DFT results

With r2SCAN+D4, we obtain for Na3Sr3Sb2Bi [P-62m] a volume of the unit cell of 289.0 Å³, a number of atoms in the cell of 9 and a volume per atom of 32.11 Å³.

Calculations on CuAg2Sn [I4/mmm] with optB88-vdW yield a cell volume (Z = 2) of 150.2 Å³.

Calculations on ZrTaN2 [Pnma] with r²SCAN yield a cell volume of 183.0 Å³ and a number of atoms in the cell of 16.

Calculations on ordered Sc2S0.5Se1.5Te [R3m] with r2SCAN+D3(BJ) yield a conventional cell volume (hexagonal axes, 30 atoms) of 764.6 Å³ and a volume per atom of 25.49 Å³.

With GGA-PBEsol, we obtain for MgPbF4 [P4/mmm] a unit cell volume (6 atoms) of 80.26 Å³ and a volume per atom of 13.38 Å³.

Calculations on NiCuAl3 [P3m1] with PET-OMat-S (machine-learned potential) yield a volume of the unit cell (Z = 1) of 71.23 Å³.

Calculations on Mn5Fe3Si16 [Cm] with r²SCAN yield a unit cell volume of 608.2 Å³ and a number of atoms in the cell of 48.

Calculations on naquite (iron monosilicide) with GGA-PBE yield a unit cell volume of 87.92 Å³ and a number of formula units Z of 4.

With LAK, we obtain for ordered RbAlSe1.5S0.5 [P1] a cell volume V of 249.5 Å³, a number of atoms in the cell of 8 and a volume per atom of 31.18 Å³.

Calculations on LaTa2SiGeC [P4mm] with r²SCAN yield a volume of the unit cell (Z = 1) of 107.3 Å³.

Calculations on BiSbTe3 [P2/m] with optB86b-vdW yield a volume of the conventional unit cell of 337.2 Å³ and a number of atoms in the cell of 10.

Calculations on alpha-lithium metaborate with GGA-PBEsol yield a unit-cell volume (Z = 4) of 147.8 Å³.

Calculations on PtCuGaAl [F-43m] with rSCAN yield a volume of the unit cell of 222.2 Å³, a number of formula units Z of 4 and a volume per atom of 13.89 Å³.

With GGA-PBE, we obtain for TaN (tantalum(III) nitride) [P-62m] a unit cell volume of 69.28 Å³, a number of atoms in the cell of 6 and a volume per atom of 11.55 Å³.

With r2SCAN+D3(BJ), we obtain for Lu2S3 [Pnma] a volume of the unit cell of 401.2 Å³ and a number of atoms in the cell of 20.

Calculations on Ba2CuIrGe6 [Amm2] with GGA-PBEsol yield a unit-cell volume of 414.3 Å³, a number of formula units Z of 2 and a volume per atom of 20.71 Å³.